Simulation summary

Compound & Space group & Theory & Result \\
\hline
SrVAsO6 & P-31c & DFT-r2SCAN & unit cell volume (Z = 2) 227.9 Å³ \\
trigonal SrCuO6I & P312, #149 & r2SCAN+D4 & unit-cell volume (9 atoms) 121.4 Å³; volume per atom 13.49 Å³ \\